Calculated properties

1. Zr₃In, (0001) surface slab, ~10 Å thick, outermost In replaced by Pb: DFT (r2SCAN) DOS within ~0.2 eV of EF 1.189 states/eV per atom
2. Sc₃InO (Pm3̄m, cubic): HISS+SOC DOS within ~0.2 eV of EF 0.574 states/eV per atom
3. TiZnAl2 (I4/mmm): hybrid DFT (HSE06) DOS within ~0.2 eV of EF 0.602 states/eV per atom, mean carrier speed at the Fermi energy 5.053 10⁵ m/s
4. AgPtPd₂ (P4/mmm, tetragonal): DFT-LDA (remark: doubtful) DOS within ~0.2 eV of EF 1.019 states/eV per atom, mean carrier speed at the Fermi energy 3.350 10⁵ m/s